Zr3Bi in P21/m / r²SCAN / imaginary part of the interband dielectric function at 0.5 eV 65 / imaginary part of the interband dielectric function at 0.75 eV 49 / imaginary part of the interband dielectric function at 1 eV 34 / imaginary part of the interband dielectric function at 1.25 eV 28 / imaginary part of the interband dielectric function at 1.5 eV 23 / imaginary part of the interband dielectric function at 2 eV 19
MoNi in P21/m / r²SCAN / imaginary part of the interband dielectric function at 3 eV 28 / imaginary part of the interband dielectric function at 5 eV 12
LaY2Sb3 in P-3m1 / r2SCAN+rVV10 / imaginary part of the interband dielectric function at 0.5 eV 0.90 / imaginary part of the interband dielectric function at 0.75 eV 3.2 / imaginary part of the interband dielectric function at 1 eV 12 / imaginary part of the interband dielectric function at 1.25 eV 15 / imaginary part of the interband dielectric function at 1.5 eV 13 / imaginary part of the interband dielectric function at 2 eV 11
La2Ni5B4 in C2/m / r²SCAN / imaginary part of the interband dielectric function at 0.5 eV 40 / imaginary part of the interband dielectric function at 0.75 eV 35 / imaginary part of the interband dielectric function at 1 eV 32 / imaginary part of the interband dielectric function at 1.25 eV 27 / imaginary part of the interband dielectric function at 1.5 eV 25 / imaginary part of the interband dielectric function at 2 eV 18